With r²SCAN shifted to the HSE06 gap + spin-orbit coupling, we obtain for RbPb2BiCl8 (P2/m) a n(589 nm) at 33° from c of 2.07, a refractive index at 589 nm for light polarized along b of 2.11 and a n(589 nm) at 34° from the a axis of 2.18.
Calculations on NaTcBr5 (sodium technetium bromide) (C2/c) with r²SCAN+rVV10 shifted to the HSE06 gap yield a n(589 nm) at 53° from c of 2.58, a refractive index at 589 nm for light polarized along b of 2.74 and a n(589 nm) at 36° from the a axis of 2.96.
Calculations on C14H32CaN10O16 (P-1) with r²SCAN+rVV10 shifted to the HSE06 gap yield an index of refraction at 33° to the b-axis for a wavelength of 589 nm of 1.50, a n(589 nm) at 3° from the a axis of 1.71 and a n(589 nm) at 38° from c of 1.91.
Calculations on C22H20N6O10Zn (P-1) with r²SCAN+rVV10 shifted to the HSE06 gap yield a n(589 nm) at 49° from the a axis of 1.50, an index of refraction at 44° to the b-axis for a wavelength of 589 nm of 1.95 and a n(589 nm) at 47° from the a axis of 2.21.
Calculations on GdSO4Cl (P2_1/c) with r²SCAN shifted to the HSE06 gap yield a n(589 nm) at 3° from c of 1.72, a refractive index at 589 nm for light polarized along b of 1.73 and a refractive index nearly perpendicular to (100) at a wavelength of 589 nm of 1.75.
With r²SCAN+rVV10 shifted to the HSE06 gap, we obtain for Np2Cs3OCl10 (I4/mmm) an index of refraction at 589 nm for light polarized perpendicular to the c-axis of 1.86 and a c-axis refractive index at 589 nm of 1.63.
With r²SCAN+rVV10 shifted to the HSE06 gap, we obtain for C16H20S2 (C222_1) a refractive index n_a at 589 nm of 1.86, a refractive index at 589 nm for light polarized along b of 1.76 and a c-axis refractive index at 589 nm of 1.85.
Calculations on Li2EuGeSe4 (I-42m) with r²SCAN shifted to the HSE06 gap yield an index of refraction at 589 nm for light polarized perpendicular to the c-axis of 2.52 and a c-axis refractive index at 589 nm of 2.45.